{"formula": "Ba3SeO6", "sg": "R-3", "xc": "HSEsol", "cell volume V (hexagonal axes, Z = 3) [Å³]": 457.2}
{"formula": "SnHgCu₂SSe₃", "sg": "Cm", "xc": "HSE06", "cell volume V (16 atoms) [Å³]": 384.3}
{"formula": "PdPt₃GeSi₃", "sg": "Pm", "xc": "PBEsol", "cell volume V [Å³]": 121.4, "number of atoms in the cell": 8}
{"formula": "AgSnP", "sg": "R3m", "xc": "SOGGA", "cell volume V (hexagonal axes) [Å³]": 234.1, "number of formula units Z": 3}
{"formula": "CSe₂", "sg": "Pnma", "xc": "PET-MAD-S 1.6+D3(BJ) (machine-learned potential)", "cell volume V [Å³]": 350.7, "number of formula units Z": 4, "volume per atom [Å³]": 29.22}
{"formula": "CuAu₃", "sg": "Pmmn", "xc": "PET-OMat-S (machine-learned potential)", "cell volume V [Å³]": 132.3, "number of atoms in the cell": 8}
{"formula": "ZnPtLiSb", "sg": "F-43m", "xc": "r²SCAN", "cell volume V [Å³]": 261.3, "number of formula units Z": 4, "volume per atom [Å³]": 16.33}
{"formula": "tetragonal trirutile Ta₂CrO₆", "xc": "r²SCAN", "cell volume V [Å³]": 200.7, "number of formula units Z": 2}